First-principles data

cubic K (110)/orthorhombic GeAsSe (001) junction, lattice match 2; r2SCAN+rVV10 (remark: this method failed a lab check: work of separation); work of separation 1.21 J/m²
SiC (110) (F-43m)/tetragonal CuGaS2 (110) junction; r2SCAN+rVV10; work of separation 1.59 J/m²; shortest distance across 1.86 Å; interface dipole 0.233 eV
P63mc CuI(11-20) on Pcca BiGaO3(100); r2SCAN+rVV10; work of separation 0.36 J/m²; shortest distance across 1.99 Å; interface dipole 1.43 eV
P42/mnm RuO2(100) on Fm-3m CdO(100); r2SCAN+rVV10 (remark: this method failed a lab check: work of separation); work of separation 0.760 J/m²